Calculated properties

| Crystal | Space group | Method | Remark | Result |
|---|---|---|---|---|
| Co2MnGe (110) [Fm-3m] on top of GaP (110) [F-43m] | - | r2SCAN+rVV10 with HSE06 band edges | this method failed a lab check: a barrier's change between two metals on one substrate | n-type barrier height 0.76 eV; p-type barrier height 1.45 eV |
| LaCuO2 (01-12) [R-3m]/Ga2O3 (100) [C2/m] interface | - | r2SCAN+rVV10 | - | separation work 0.88 J/m^2; shortest film–substrate distance 1.98 Å; interfacial dipole -1.18 eV |
| CoRu on amorphous HfO2 | - | DFT (r2SCAN) | a learned potential made the glass; this method failed a lab check: effective work function on HfO₂ | effective work function 4.40 eV |
| Ni2Te3O8 | C2/c, No. 15 | r2SCAN+U | - | elastic stiffness C44 34.2 GPa; elastic stiffness C55 47.6 GPa; elastic stiffness C66 27.6 GPa; elastic stiffness C15 -2.4 GPa; elastic stiffness C25 3.1 GPa; elastic stiffness C35 -8.6 GPa |